Calculations on Li2O (P42/mnm) with r²SCAN yield a unit-cell volume of 56.18 Å³ and a number of atoms in the cell of 6.
Calculations on K2ZnCl2Br2 (I4/mmm) with SCAN yield a unit cell volume (14 atoms) of 390.5 Å³.
With PBEsol+D3(BJ), we obtain for Li$_2$Cs$_2$SeTe (P4mm) a unit cell volume of 171.8 Å³ and a number of formula units Z of 1.
Calculations on AlBN$_2$ (P$\bar{4}$m2) with LDA yield a cell volume V (Z = 1) of 31.60 Å³ and a volume per atom of 7.900 Å³.
With r²SCAN, we obtain for KGeON (Pca2$_1$) a volume of the conventional unit cell (16 atoms) of 242.6 Å³.
Calculations on Nb$_3$Hf$_3$C$_4$ (P3m1) with PBEsol yield a unit cell volume of 139.5 Å³ and a number of atoms in the cell of 10.
Calculations on GaTlCl$_2$F$_4$ (C2/m) with PBEsol yield a unit-cell volume (Z = 2) of 267.1 Å³.
With r²SCAN, we obtain for BaAl2Ge (P4mm) a conventional cell volume of 106.0 Å³ and a number of atoms in the cell of 4.
Calculations on L10 CuAu (P4/mmm) with r²SCAN yield a conventional cell volume of 29.07 Å³, a number of formula units Z of 1 and a volume per atom of 14.53 Å³.
With r²SCAN, we obtain for InRhY (P$\bar{6}$2m) a unit-cell volume of 190.2 Å³ and a number of formula units Z of 3.
Calculations on ZnSn$_2$MgO$_4$ (P4mm) with rev-vdW-DF2 yield a unit cell volume (8 atoms) of 141.0 Å³.
With LDA, we obtain for Ir$_4$N (Pm$\bar{3}$m) a cell volume V of 64.07 Å³ and a number of atoms in the cell of 5.
Calculations on Sr2CrMoO6 (Fm-3m) with PET-OMat-S (machine-learned potential) yield a volume of the unit cell (40 atoms) of 502.2 Å³ and a volume per atom of 12.55 Å³.
Calculations on NbPtAl2 (Fm-3m) with PBE yield a conventional cell volume of 250.2 Å³ and a number of formula units Z of 4.
With PBEsol, we obtain for InTi (P4/mmm) a unit cell volume (Z = 1) of 36.84 Å³.
With rVV10, we obtain for HfMoSe2Te2 (No. 156) a volume of the conventional unit cell of 156.1 Å³ and a number of formula units Z of 1.